First-principles data

Formula  Symmetry  Functional  Result
Ba3Ga4Ru4  I-43m  DFT (r2SCAN)  quadrupole coupling size (Ru) 86.4 MHz; highest NQR line (Ru) 25.9 MHz; field gradient Vzz (Ga) -10.8 ×10²¹ V/m²; field gradient's asymmetry (Ga) 0.00; quadrupole coupling size (Ga) 44.7 MHz; highest NQR line (Ga) 22.4 MHz
AsPdSc  Pnma  DFT (r2SCAN)  quadrupole coupling size (As) 67.6 MHz; highest NQR line (As) 34.1 MHz
Hf2TiZn3  P4/mmm  DFT (r2SCAN)  quadrupole coupling size (Ti) 1.93 MHz; highest NQR line (Ti) 0.414 MHz
Hg5O4Cl2  Ibam  DFT (r2SCAN)  quadrupole coupling size (Cl) 4.85 MHz; highest NQR line (Cl) 2.58 MHz
CoNbTi4  C2/m  DFT (r2SCAN)  quadrupole coupling size (Co) 18.8 MHz; highest NQR line (Co) 3.81 MHz
Ga6In12Mg  R-3  DFT (r2SCAN)  quadrupole coupling size (Ga) 8.01 MHz; highest NQR line (Ga) 4.23 MHz
BaIn4Zn  Cmcm  DFT (r2SCAN)  quadrupole coupling size (Zn) 0.546 MHz; highest NQR line (Zn) 0.162 MHz
AlAu4CaZn2  R-3m  DFT (r2SCAN)  quadrupole coupling size (Zn) 13.2 MHz; highest NQR line (Zn) 3.96 MHz; field gradient Vzz (Al) 0.65 ×10²¹ V/m²; field gradient's asymmetry (Al) 0.00; quadrupole coupling size (Al) 2.31 MHz; highest NQR line (Al) 0.693 MHz
BaSbF7  P-1  DFT (r2SCAN)  quadrupole coupling size (Sb) 14.9 MHz; highest NQR line (Sb) 4.19 MHz
LaPdSb  P63/mmc  r2SCAN+rVV10  quadrupole coupling size (Sb) 124 MHz; highest NQR line (Sb) 37.2 MHz
Na2UHf2Te6  C2/m  r2SCAN+rVV10  quadrupole coupling size (Hf) 542 MHz; highest NQR line (Hf) 116 MHz
AsLuP4  P21/m  DFT (r2SCAN)  quadrupole coupling size (As) 207 MHz; highest NQR line (As) 105 MHz